Calculated properties

[MS0] TiMnPdCd (Pmmm), +1.5% biaxial strain in the (010) plane (remark: doubtful): density of states within about 0.2 eV of the Fermi level = 0.684 states/eV per atom, mean Fermi velocity = 3.671 10⁵ m/s, spin polarisation near the Fermi level = -23.43 %, largest spin moment on one atom = 3.338 μB
[r2SCAN+rVV10 with HSE06 band edges] C3H4BN2Cl3 (P-1), O replacing Cl, lattice site 2i, frac. coords [0.26, 0.25, 0.94]: zero phonon line (electron capture at charge 0) = 4.36 eV, relaxation energy (electron capture at charge 0) = 1.98 eV, mean phonon energy (electron capture at charge 0) = 67 meV, classical barrier to nonradiative capture (electron capture at charge 0) = 0.72 eV, emission peak if radiative (electron capture at charge 0) = 2.38 eV, emission width at 300 K (electron capture at charge 0) = 0.92 eV
[r2SCAN] aluminum replacing silicon at the interface between IrSi(001) and Si(111), 1.3×10¹⁴/cm² (remark: another sort of site lies lower; the contact is strongly strained; an idealized interface; this method failed its lab check): segregation energy (from the interior of Si) = -1.48 eV, segregation energy (from the interior of IrSi) = -0.40 eV, partition energy (inside IrSi less inside Si) = -1.08 eV
[r2SCAN+rVV10] In2Ba3As4 (Pnnm): energy above hull = 0.0 meV/atom, cohesive energy = 3.77 eV/atom, density = 5.39 g/cm³
[r2SCAN] AuCrTi2 (P4/mmm): nearest neighbours (Ti–Cr) = 2.62 Å, nearest neighbours (Ti–Au) = 2.81 Å
[LDA] Li4Cs2Br5Cl (I-42m): calculated band gap = 4.6 eV
[r2SCAN] Sr2UVS6 (P-1): electron mass (at 10° from c) = 1.1 m_e, electron mass (at 22° from [110]) = 2.1 m_e, electron mass (at 15° from [1−10]) = 8.4 m_e
[rVV10] C7H8O2Te (P-1): calculated band gap = 1.9 eV